{"compound": "rhombohedral AgNa₂SbI₆", "space_group": "R3, No. 146", "method": "r2SCAN+rVV10", "zz component of the Ag electric-field-gradient tensor in its principal axis system [×10²¹ V/m²]": -0.145, "asymmetry parameter of the electric field gradient at Ag": 0.00, "zz component of the Sb electric-field-gradient tensor in its principal axis system [×10²¹ V/m²]": 0.42, "asymmetry parameter of the electric field gradient at Sb": 0.00, "Sb quadrupolar coupling constant C_Q (absolute value) [MHz]": 5.53, "max. NQR freq. (Sb) [MHz]": 1.66}
{"compound": "AgZnNiF6", "space_group": "C2/c", "method": "r2SCAN+U", "zz component of the Ag electric-field-gradient tensor in its principal axis system [×10²¹ V/m²]": -20.6, "asymmetry parameter of the electric field gradient at Ag": 0.25, "zz component of the Zn electric-field-gradient tensor in its principal axis system [×10²¹ V/m²]": -5.39, "asymmetry parameter of the electric field gradient at Zn": 0.33, "Zn quadrupolar coupling constant C_Q (absolute value) [MHz]": 15.9, "max. NQR freq. (Zn) [MHz]": 4.68}
{"compound": "rhombohedral SnAg₆Mg₈", "space_group": "R-3, No. 148", "method": "r²SCAN", "zz component of the Ag electric-field-gradient tensor in its principal axis system [×10²¹ V/m²]": 2.99, "asymmetry parameter of the electric field gradient at Ag": 0.55, "zz component of the Sn electric-field-gradient tensor in its principal axis system [×10²¹ V/m²]": 9.68, "asymmetry parameter of the electric field gradient at Sn": 0.00}
{"compound": "tetragonal ZnCd₃Te₄", "space_group": "I-42m, No. 121", "method": "r2SCAN+rVV10", "zz component of the Zn electric-field-gradient tensor in its principal axis system [×10²¹ V/m²]": 0.00, "zz component of the Te electric-field-gradient tensor in its principal axis system [×10²¹ V/m²]": 2.58, "asymmetry parameter of the electric field gradient at Te": 0.54}
{"compound": "Fr2Tl3Pb", "space_group": "C2/c", "method": "r²SCAN", "zz component of the Fr electric-field-gradient tensor in its principal axis system [×10²¹ V/m²]": 13.9, "asymmetry parameter of the electric field gradient at Fr": 0.22, "zz component of the Pb electric-field-gradient tensor in its principal axis system [×10²¹ V/m²]": -21.0, "asymmetry parameter of the electric field gradient at Pb": 0.43}
{"compound": "rhombohedral Al₇Pd₂La₃", "space_group": "R-3m, No. 166", "method": "r²SCAN", "zz component of the Pd electric-field-gradient tensor in its principal axis system [×10²¹ V/m²]": -2.31, "asymmetry parameter of the electric field gradient at Pd": 0.00, "Pd quadrupolar coupling constant C_Q (absolute value) [MHz]": 36.8, "max. NQR freq. (Pd) [MHz]": 11.1}
{"compound": "monoclinic Ba₆Se₃SBr₂", "space_group": "C2/m, No. 12", "method": "r2SCAN+rVV10", "zz component of the S electric-field-gradient tensor in its principal axis system [×10²¹ V/m²]": -0.74, "asymmetry parameter of the electric field gradient at S": 0.00, "S quadrupolar coupling constant C_Q (absolute value) [MHz]": 1.25, "max. NQR freq. (S) [MHz]": 0.624, "zz component of the Br electric-field-gradient tensor in its principal axis system [×10²¹ V/m²]": -1.41, "asymmetry parameter of the electric field gradient at Br": 0.06}
{"compound": "PdSc3O6", "space_group": "R-3", "method": "r²SCAN", "zz component of the Sc electric-field-gradient tensor in its principal axis system [×10²¹ V/m²]": 3.08, "asymmetry parameter of the electric field gradient at Sc": 0.29, "Sc quadrupolar coupling constant C_Q (absolute value) [MHz]": 16.4, "max. NQR freq. (Sc) [MHz]": 3.48}
{"compound": "YRuAl", "space_group": "Pbcm", "method": "r²SCAN", "zz component of the Al electric-field-gradient tensor in its principal axis system [×10²¹ V/m²]": -2.81, "asymmetry parameter of the electric field gradient at Al": 0.43, "Al quadrupolar coupling constant C_Q (absolute value) [MHz]": 9.97, "max. NQR freq. (Al) [MHz]": 2.89}
{"compound": "orthorhombic ZnRhSc₂", "space_group": "Pmma, No. 51", "method": "r²SCAN", "zz component of the Rh electric-field-gradient tensor in its principal axis system [×10²¹ V/m²]": -1.98, "asymmetry parameter of the electric field gradient at Rh": 0.16, "zz component of the Zn electric-field-gradient tensor in its principal axis system [×10²¹ V/m²]": -0.78, "asymmetry parameter of the electric field gradient at Zn": 0.07, "Zn quadrupolar coupling constant C_Q (absolute value) [MHz]": 2.31, "max. NQR freq. (Zn) [MHz]": 0.693}
{"compound": "tetragonal PuSbTe", "space_group": "P4/nmm, No. 129", "method": "r2SCAN+rVV10", "zz component of the Sb electric-field-gradient tensor in its principal axis system [×10²¹ V/m²]": -39.9, "asymmetry parameter of the electric field gradient at Sb": 0.00, "Sb quadrupolar coupling constant C_Q (absolute value) [MHz]": 524, "max. NQR freq. (Sb) [MHz]": 157}
{"compound": "triclinic V₃NbMn₂O₁₂", "space_group": "P1, No. 1", "method": "r2SCAN+U", "zz component of the Nb electric-field-gradient tensor in its principal axis system [×10²¹ V/m²]": 7.87, "asymmetry parameter of the electric field gradient at Nb": 0.24, "Nb quadrupolar coupling constant C_Q (absolute value) [MHz]": 60.9, "max. NQR freq. (Nb) [MHz]": 10.1}
{"compound": "monoclinic La₄BaSe₅", "space_group": "C2/m, No. 12", "method": "r2SCAN+rVV10", "zz component of the Ba electric-field-gradient tensor in its principal axis system [×10²¹ V/m²]": 2.35, "asymmetry parameter of the electric field gradient at Ba": 0.21, "Ba quadrupolar coupling constant C_Q (absolute value) [MHz]": 13.4, "max. NQR freq. (Ba) [MHz]": 6.75}
{"compound": "Rb3K2InBr6", "space_group": "C2/m", "method": "r2SCAN+rVV10", "zz component of the K electric-field-gradient tensor in its principal axis system [×10²¹ V/m²]": 0.31, "asymmetry parameter of the electric field gradient at K": 0.08, "K quadrupolar coupling constant C_Q (absolute value) [MHz]": 0.449, "max. NQR freq. (K) [MHz]": 0.225, "zz component of the In electric-field-gradient tensor in its principal axis system [×10²¹ V/m²]": 0.52, "asymmetry parameter of the electric field gradient at In": 0.53}
{"compound": "C6H6LiNO4", "space_group": "P21/c", "method": "r2SCAN+rVV10", "zz component of the Li electric-field-gradient tensor in its principal axis system [×10²¹ V/m²]": -0.066, "asymmetry parameter of the electric field gradient at Li": 0.43, "Li quadrupolar coupling constant C_Q (absolute value) [MHz]": 0.064, "max. NQR freq. (Li) [MHz]": 0.033, "zz component of the N electric-field-gradient tensor in its principal axis system [×10²¹ V/m²]": 4.03, "asymmetry parameter of the electric field gradient at N": 0.05}
{"compound": "tetragonal SnBa₅I₄", "space_group": "I4/m, No. 87", "method": "r2SCAN+rVV10", "zz component of the Sn electric-field-gradient tensor in its principal axis system [×10²¹ V/m²]": 5.08, "asymmetry parameter of the electric field gradient at Sn": 0.00, "zz component of the I electric-field-gradient tensor in its principal axis system [×10²¹ V/m²]": 1.98, "asymmetry parameter of the electric field gradient at I": 0.96, "I quadrupolar coupling constant C_Q (absolute value) [MHz]": 33.0, "max. NQR freq. (I) [MHz]": 8.77}
{"compound": "orthorhombic MoBi₂O₆", "space_group": "Pbca, No. 61", "method": "r²SCAN", "zz component of the Bi electric-field-gradient tensor in its principal axis system [×10²¹ V/m²]": -35.9, "asymmetry parameter of the electric field gradient at Bi": 0.39, "Bi quadrupolar coupling constant C_Q (absolute value) [MHz]": 367, "max. NQR freq. (Bi) [MHz]": 60.4, "zz component of the Mo electric-field-gradient tensor in its principal axis system [×10²¹ V/m²]": -14.9, "asymmetry parameter of the electric field gradient at Mo": 0.57}
{"compound": "orthorhombic GdK₂Cl₅", "space_group": "Pnma, No. 62", "method": "r2SCAN+rVV10", "zz component of the K electric-field-gradient tensor in its principal axis system [×10²¹ V/m²]": -0.88, "asymmetry parameter of the electric field gradient at K": 0.96, "K quadrupolar coupling constant C_Q (absolute value) [MHz]": 1.28, "max. NQR freq. (K) [MHz]": 0.733, "zz component of the Gd electric-field-gradient tensor in its principal axis system [×10²¹ V/m²]": -7.64, "asymmetry parameter of the electric field gradient at Gd": 0.49}
{"compound": "monoclinic C₁₂H₁₃Cl₃O", "space_group": "P2₁, No. 4", "method": "r2SCAN+rVV10", "zz component of the O electric-field-gradient tensor in its principal axis system [×10²¹ V/m²]": -17.8, "asymmetry parameter of the electric field gradient at O": 0.30, "O quadrupolar coupling constant C_Q (absolute value) [MHz]": 11.0, "max. NQR freq. (O) [MHz]": 3.25}
{"compound": "Sr3V(BO3)3", "space_group": "R-3", "method": "r2SCAN+U", "zz component of the Sr electric-field-gradient tensor in its principal axis system [×10²¹ V/m²]": -5.37, "asymmetry parameter of the electric field gradient at Sr": 0.30, "Sr quadrupolar coupling constant C_Q (absolute value) [MHz]": 39.6, "max. NQR freq. (Sr) [MHz]": 6.55, "zz component of the B electric-field-gradient tensor in its principal axis system [×10²¹ V/m²]": 2.72, "asymmetry parameter of the electric field gradient at B": 0.17}
{"compound": "trigonal CdMgPbBr₆", "space_group": "P-31c, No. 163", "method": "r2SCAN+rVV10", "zz component of the Pb electric-field-gradient tensor in its principal axis system [×10²¹ V/m²]": -0.62, "asymmetry parameter of the electric field gradient at Pb": 0.00, "zz component of the Mg electric-field-gradient tensor in its principal axis system [×10²¹ V/m²]": 0.00, "zz component of the Cd electric-field-gradient tensor in its principal axis system [×10²¹ V/m²]": 0.65, "asymmetry parameter of the electric field gradient at Cd": 0.00, "zz component of the Br electric-field-gradient tensor in its principal axis system [×10²¹ V/m²]": -19.0}
{"compound": "rhombohedral VTlRb₂I₆", "space_group": "R-3, No. 148", "method": "r2SCAN+U+rVV10", "zz component of the V electric-field-gradient tensor in its principal axis system [×10²¹ V/m²]": 6.96, "asymmetry parameter of the electric field gradient at V": 0.01, "V quadrupolar coupling constant C_Q (absolute value) [MHz]": 8.75, "max. NQR freq. (V) [MHz]": 1.88, "zz component of the I electric-field-gradient tensor in its principal axis system [×10²¹ V/m²]": 33.0, "asymmetry parameter of the electric field gradient at I": 0.18}
{"compound": "orthorhombic Pb₂KF₅", "space_group": "Cmcm, No. 63", "method": "r²SCAN", "zz component of the K electric-field-gradient tensor in its principal axis system [×10²¹ V/m²]": -1.09, "asymmetry parameter of the electric field gradient at K": 0.91, "K quadrupolar coupling constant C_Q (absolute value) [MHz]": 1.59, "max. NQR freq. (K) [MHz]": 0.897, "zz component of the Pb electric-field-gradient tensor in its principal axis system [×10²¹ V/m²]": -11.0, "asymmetry parameter of the electric field gradient at Pb": 0.49}
{"compound": "triclinic SnTlSe₃", "space_group": "P-1, No. 2", "method": "r2SCAN+rVV10", "zz component of the Tl electric-field-gradient tensor in its principal axis system [×10²¹ V/m²]": 2.31, "asymmetry parameter of the electric field gradient at Tl": 0.87, "zz component of the Sn electric-field-gradient tensor in its principal axis system [×10²¹ V/m²]": 3.28, "asymmetry parameter of the electric field gradient at Sn": 0.99}
{"compound": "tetragonal Zn₄Th", "space_group": "I4/mmm, No. 139", "method": "r²SCAN", "zz component of the Th electric-field-gradient tensor in its principal axis system [×10²¹ V/m²]": 21.2, "asymmetry parameter of the electric field gradient at Th": 0.00, "Th quadrupolar coupling constant C_Q (absolute value) [MHz]": 1595, "max. NQR freq. (Th) [MHz]": 479}
{"compound": "hexagonal PtMg₃Y₃Si₂", "space_group": "P-62m, No. 189", "method": "r²SCAN", "zz component of the Si electric-field-gradient tensor in its principal axis system [×10²¹ V/m²]": -1.48, "asymmetry parameter of the electric field gradient at Si": 0.00}
{"compound": "monoclinic Ni₄MnGe", "space_group": "C2/m, No. 12", "method": "r²SCAN", "zz component of the Mn electric-field-gradient tensor in its principal axis system [×10²¹ V/m²]": -2.52, "asymmetry parameter of the electric field gradient at Mn": 0.96, "Mn quadrupolar coupling constant C_Q (absolute value) [MHz]": 20.1, "max. NQR freq. (Mn) [MHz]": 5.36, "zz component of the Ge electric-field-gradient tensor in its principal axis system [×10²¹ V/m²]": -1.38, "asymmetry parameter of the electric field gradient at Ge": 0.42}
{"compound": "monoclinic PaHg₃S₂Cl₆", "space_group": "C2/m, No. 12", "method": "r2SCAN+rVV10", "zz component of the S electric-field-gradient tensor in its principal axis system [×10²¹ V/m²]": -15.6, "asymmetry parameter of the electric field gradient at S": 0.32, "S quadrupolar coupling constant C_Q (absolute value) [MHz]": 26.2, "max. NQR freq. (S) [MHz]": 13.3}
{"compound": "monoclinic Yb₂RaF₈", "space_group": "C2/m, No. 12", "method": "r²SCAN", "zz component of the Ra electric-field-gradient tensor in its principal axis system [×10²¹ V/m²]": 4.54, "asymmetry parameter of the electric field gradient at Ra": 0.18}
{"compound": "triclinic Ga₂MnSe₃S", "space_group": "P1, No. 1", "method": "r²SCAN", "zz component of the Mn electric-field-gradient tensor in its principal axis system [×10²¹ V/m²]": 1.72, "asymmetry parameter of the electric field gradient at Mn": 0.95, "Mn quadrupolar coupling constant C_Q (absolute value) [MHz]": 13.7, "max. NQR freq. (Mn) [MHz]": 3.66, "zz component of the S electric-field-gradient tensor in its principal axis system [×10²¹ V/m²]": -10.0, "asymmetry parameter of the electric field gradient at S": 0.73}
{"compound": "tetragonal Rb₄OBr₂", "space_group": "I4/mmm, No. 139", "method": "r2SCAN+rVV10", "zz component of the O electric-field-gradient tensor in its principal axis system [×10²¹ V/m²]": 1.28, "asymmetry parameter of the electric field gradient at O": 0.00, "O quadrupolar coupling constant C_Q (absolute value) [MHz]": 0.793, "max. NQR freq. (O) [MHz]": 0.238, "zz component of the Br electric-field-gradient tensor in its principal axis system [×10²¹ V/m²]": -2.49, "asymmetry parameter of the electric field gradient at Br": 0.00}
{"compound": "orthorhombic PtPdCuS₄", "space_group": "Imma, No. 74", "method": "r²SCAN", "zz component of the Cu electric-field-gradient tensor in its principal axis system [×10²¹ V/m²]": -0.57, "asymmetry parameter of the electric field gradient at Cu": 0.17, "Cu quadrupolar coupling constant C_Q (absolute value) [MHz]": 3.02, "max. NQR freq. (Cu) [MHz]": 1.52}